DFT results

* K2TiO3 (Cmcm): AMSET without the carriers' screening of phonons (r2SCAN's bands fitted to HSE06's, with spin-orbit coupling) ratio of POP to total scattering rate for holes in the pristine crystal at T = 300 K 94 %, best-to-worst-axis S²σ ratio at 300 K from AMSET, at the hole concentration that maximises the best-axis S²σ 26.4, maximum p-type power factor along the best axis at 300 K from AMSET 3.5 μW/(cm K²), hole conductivity σp from AMSET (10¹⁹ holes/cm³, 300 K) 3 S/cm, μp from AMSET at 300 K and 10¹⁹ holes/cm³ 2 cm² V⁻¹ s⁻¹